Task: estimate the HSE06 result for Li2PbSiO4 (No. 121).
Answer: theoretical energy band gap 4.43 eV

Task: estimate the r²SCAN result for SrPd2Sn2 (I4/mmm).
Answer: theoretical energy band gap 0.00 eV

Q: What does r²SCAN give for Ca2PdSi (P21/m)?
A: The theoretical energy band gap is 0.00 eV.

Task: estimate the r2SCAN0 result for distorted rutile molybdenum dioxide.
Answer: theoretical energy band gap 1.50 eV

Q: What does r²SCAN give for CaPd4InSn2 (R-3m)?
A: The theoretical energy band gap is 0.00 eV.

Task: estimate the WC result for Cs2NaCoC6N6 (Fm-3m) (+1.2% biaxial strain in the (001) plane).
Answer: theoretical energy band gap 4.28 eV

Q: What does HSE06 give for Ce2ThN3 (P-3m1)?
A: The theoretical energy band gap is 0.00 eV.

Task: estimate the GW (G0W0@r2SCAN) result for Sr2Sc2O5 (No. 12) (pressure: 10 GPa).
Answer: theoretical energy band gap 5.14 eV

Task: estimate the HSE06 result for ThRhSb (No. 216).
Answer: theoretical energy band gap 1.19 eV

Q: What does HSE06 give for InGa3N3Sb (No. 8) (lattice parameters set to InAl3N3Sb values)?
A: The theoretical energy band gap is 0.00 eV.

Task: estimate the r²SCAN result for NaTa3O8 (No. 72).
Answer: theoretical energy band gap 3.22 eV

Task: estimate the HSE12 result for the (1 0 0) facet of Ti2Ni2CuAl5 (No. 127) (17.4 Å slab).
Answer: theoretical energy band gap 0.00 eV